formula	space group	case	method	specific surface energy [J/m2]
BaPdAl(100) slab	No. 198	-	DFT-r2SCAN	0.77
ScZr2Sn(010) slab	No. 63	-	DFT-r2SCAN	0.84
Hg3UO6(11-20) slab	No. 148	-	DFT-r2SCAN	0.35
CoNi8(301) slab	No. 139	terminated by CoNi8 over CoNi8	DFT-r2SCAN	2.18
half-Heusler MgNiSb(110) slab	No. 216	terminated by MgNiSb over MgNiSb	DFT-r2SCAN	1.10
Zr4SiC2(023) slab	No. 63	-	DFT-r2SCAN	2.01
Cs2SnBrI3(100) slab	No. 71	8.6 Å thin film	PET-OMat-S (machine-learned potential)	0.09
MgAlO(PO4)	P21/c	(110) surface, ending in O over O, O and P	DFT-r2SCAN	1.62
indium titanate(013) slab	No. 62	-	DFT-r2SCAN	1.09
LaCoSi2(150) slab	No. 63	-	DFT-r2SCAN	1.25
As16S17(11-1) slab	No. 3	-	r²SCAN+rVV10	0.14
BeCd2SeTe2(100) slab	No. 119	4.2 Å thin film	DFT-PBEsol	0.29
ScGa2AlO6(001) slab	No. 15	5.2 Å thin film	DFT-PBEsol	1.15
Pd4InGe(011) slab	No. 62	-	DFT-r2SCAN	1.27
PbCd5O4(BO3)2(010) slab	No. 62	-	DFT-r2SCAN	0.86
MgCdSeTe(11-20) slab	No. 160	11.0 Å thin film	DFT-r2SCAN	0.34